Simulation summary

* tetragonal Cs₂NbOCl₅ (space group I4mm): r2SCAN+rVV10 formation energy -2.21 eV per atom
* CdMn2SSe2 (space group Imm2): PBEsol (remark: not the ground state) formation energy -0.36 eV per atom
* tetragonal Cu₂BeGeTe₄ (space group I4̄2m): HSE06+D3 formation energy -0.18 eV per atom
* trigonal BiPtSe (space group P3m1): r2SCAN formation energy -0.33 eV per atom
* SnSi7C2Ge6 (space group Imm2): SG4 formation energy 0.32 eV per atom
* monoclinic Zr₄Se₇S (space group Cm): r2SCAN+rVV10 formation energy -1.61 eV per atom
* LaYSi2O7 (space group C2/c), C2 order with 33% unlike pairs: AM05 (remark: doubtful: it includes the strain energy of another functional's geometry) formation energy -3.17 eV per atom
* monoclinic Mg₃Ti₃O₈ (space group C2/m): r2SCAN+U formation energy -3.01 eV per atom
* chalcopyrite AgFeSe2 (space group I-42d): BLYP formation energy -0.28 eV per atom
* β-Nb₃Br₈: PBE+D3 formation energy -0.92 eV per atom
* monoclinic AlRhZrO₅ (space group P2₁/c): r2SCAN formation energy -2.65 eV per atom
* tetragonal Zr₃CuZn₂ (space group P4/mmm): HSE06 (remark: doubtful: it includes the strain energy of another functional's geometry) formation energy -0.20 eV per atom
* tetragonal Cs₂MgCdP₂ (space group P4̄m2): r2SCAN+rVV10 formation energy -0.66 eV per atom
* rhombohedral Tl₃SeO₃F₃ (space group R3m): LDA formation energy -1.31 eV per atom
* orthorhombic BiPTe (space group Pnma): PBEsol formation energy 0.06 eV per atom
* Ru2VO4F2 (space group Cmmm): r2SCAN+U formation energy -1.85 eV per atom
* tetragonal YbPdPtPb (space group P4/mmm), (3+3) SL: r2SCAN (remark: doubtful: two programs disagree under PBEsol) formation energy -0.67 eV per atom
* tetragonal Sn₂NbPbO₆ (space group P4mm): HSE06 (remark: doubtful: it includes the strain energy of another functional's geometry) formation energy -1.68 eV per atom
* trigonal Sr₃Ta₂TiO₉ (space group P3̄m1): LDA formation energy -3.57 eV per atom
* tetragonal TaNbW₄Mo₂ (space group P4̄m2): r2SCAN formation energy -0.10 eV per atom
* tetragonal PrPd₂Si₂ (space group I4/mmm): r2SCAN formation energy -0.96 eV per atom
* tetragonal CuPt₄Ni₃ (space group I4/mmm): PBEsol formation energy -0.09 eV per atom
* Tl2Mg12Cd4InAlSe18 (space group Pm): r2SCAN formation energy -1.15 eV per atom
* Cu4Bi2O (space group C2/m): r2SCAN+rVV10 formation energy -0.12 eV per atom